Simulation summary

When cubic lead selenide (110) on top of t-ZrO2(100) is calculated with r2SCAN+rVV10 with HSE06 band edges, the valence-band offset (PbSe minus ZrO2) is 3.03 eV.